Simulation summary

- YAg4Zn in C2/m: r2SCAN width of the hyperbolic frequency range 0.00 eV, average interband ε₂ between 800 and 2500 nm 41
- Bi6CoO8(SO4)2 in C2: r2SCAN+U mean atoms-in-molecules (AIM) basin volume for Bi 19.4 Å^3, mean atoms-in-molecules (AIM) basin volume for Co 10.5 Å^3, mean atoms-in-molecules (AIM) basin volume for S 3.5 Å^3, mean atoms-in-molecules (AIM) basin volume for O 14.3 Å^3
- Ca8In2Sn in C2/m: r2SCAN bare plasma frequency ωpl 1.88 eV, vF,rms 3.40 ×10⁵ m/s, ρλ 50.7 ×10⁻¹⁶ Ω m², ωp,min 1.65 eV, maximum plasma frequency 2.13 eV, ρ0λ along the best axis 39.4 ×10⁻¹⁶ Ω m²
- Li3DyBi2S6 in C2/m: r2SCAN splitting of the top two valence bands 0.71 eV
- NdPmAl2O6 in Imm2: r2SCAN (remark: 4f levels left out) energy above the hull (EAH) 1 meV per atom, D_calc 6.91 g cm⁻³
- ScPd2Al4 in Pnma: r2SCAN bare plasma frequency ωpl 4.27 eV, vF,rms 5.41 ×10⁵ m/s, ρλ 15.2 ×10⁻¹⁶ Ω m², ωp,min 2.24 eV, maximum plasma frequency 6.12 eV, ρ0λ along the best axis 7.74 ×10⁻¹⁶ Ω m²
- NaZnAs in P4/nmm: r2SCAN effective mass of electrons 0.25 m_0
- CsCN7 in P2_12_12_1: r2SCAN avg. Bader charge (Cs) 0.91 e, avg. Bader charge (C) 1.51 e, avg. Bader charge (N) -0.35 e
- Pt3PdSe8 in R-3m: vdW-DF-cx density of electronic states g(E) within roughly 0.4 eV on either side of the Fermi level 0.167 states/eV per atom
- CrN(100) [Fm-3m] with a CaTe(100) [Fm-3m] overlayer: r2SCAN+rVV10 with HSE06 band edges valence band offset (CaTe relative to CrN) -0.07 eV, conduction band offset (CaTe relative to CrN) 0.33 eV
- ZnCN2 in I-42d, N-on-Zn antisite (NZn), assuming phase equilibrium with the bulk decomposition products: r2SCAN with HSE06 band edges defect formation energy with EF halfway between the VBM and CBM 5.19 eV
- Ta2Ir2GaSb in I-42d: r2SCAN (remark: without LO-TO splitting) ω_max(Γ) 225 cm^-1
- LaMg2NbN4 in Pmn2_1, N-site O (ON), at (0.22, 0.66, 0.61) on the 4b Wyckoff position: r2SCAN with HSE06 band edges (remark: further charges may be stable) E_ZPL (hole capture, initial charge 0) 2.97 eV, lattice relaxation energy for hole capture by the 0 charge state 0.79 eV, average phonon energy for hole capture in charge state 0 57 meV, lower bound on the electron–phonon coupling strength (Huang–Rhys S) for hole capture at defect charge 0 13.9, classical NMP hole-capture barrier (initial charge state 0) 1.51 eV, peak emission energy Eem for hole capture at charge 0 (if radiative) 2.18 eV
- Fr4KP4 in Cm: r2SCAN+rVV10 m*_DOS (electrons) 2.0 m_0, conduction-band effective DOS at 300 K 7e+19 cm^-3, energy difference from the first conduction band to the next with the same spin 0.31 eV, effective mass of holes 1.6 m_0, m*_DOS,h 3.5 m_0, effective density of states in the valence band at 300 K 1.6e+20 cm^-3
- Ba2Pt4InAs3 in P-4m2: r2SCAN Re(ε) at 633 nm -3.1, imaginary relative permittivity (2nk) at 633 nm 14
- Ba2CeZrS6 in P2_1/c: r2SCAN+rVV10 Vzz(Ba) -4.13 ×10²¹ V/m², Ba-site field-gradient asymmetry parameter 0.67, magnitude of e²qQ/h at the Ba site 23.6 MHz, highest NQR transition frequency for Ba 12.6 MHz, Vzz(Ce) 1.53 ×10²¹ V/m², Ce-site field-gradient asymmetry parameter 0.38